FeCoSi [Pnma] | PBEsol+DMFT at 600 K with a fixed double counting, paramagnetic | DMFT-calculated electronic gap of the paramagnet 0.0 eV | mass enhancement m*/m from DFT+DMFT 2.50 | DMFT Sommerfeld coefficient per mole of formula units 37.9 mJ/(mol K²) | largest equal-time local moment along one axis in DMFT 2.06 μ_B | largest PM-state long-lived site magnetic moment along one axis calculated with DMFT 1.29 μ_B
MgZnTe2 [I-42d], F on Te's site | HSE06 | transition level ε(+/-) measured from the VBM 1.81 eV | transition level ε(+/-) measured down from the CBM 0.98 eV
RuB2 [Pmmn], +0.5% biaxial strain in the (100) plane | HSE06 | lowest zone-center optical phonon frequency (negative if imaginary) 151.2 1/cm
CaMnFeAs2 [I-4m2] | r²SCAN | absolute value of the nuclear quadrupole coupling constant of manganese 27.4 MHz | highest zero-field quadrupole resonance frequency of the Mn nuclei 8.06 MHz | Fe-site V_zz 6.78 ×10²¹ V/m² | asymmetry parameter of the electric field gradient at Fe 0.65 | As-site V_zz -5.52 ×10²¹ V/m² | asymmetry parameter of the electric field gradient at As 0.43
Ti2Zn2Ga [Cmmm] | r²SCAN | E_form -0.25 eV per atom
NaBiP4O12 [P21/c] | r²SCAN | Na-site V_zz 0.70 ×10²¹ V/m² | asymmetry parameter of the electric field gradient at Na 0.51 | absolute value of the nuclear quadrupole coupling constant of sodium 1.77 MHz | highest zero-field quadrupole resonance frequency of the Na nuclei 0.922 MHz | Bi-site V_zz -10.5 ×10²¹ V/m² | asymmetry parameter of the electric field gradient at Bi 0.64
Si0.375Ge0.625–Si0.21875Ge0.78125 heterointerface, coherently strained to (001)-oriented Si | HSE06 with spin–orbit coupling | conduction band offset ΔE_c (positive if lower in Si0.375Ge0.625) 0.061 eV | valence band offset ΔE_v (positive if lower in Si0.21875Ge0.78125) -0.164 eV | computed E_g(Si0.375Ge0.625) 0.693 eV | computed E_g(Si0.21875Ge0.78125) 0.590 eV
ErCoZn [Imma] | PBEsol | total magnetic moment per atom 0.96 μB per atom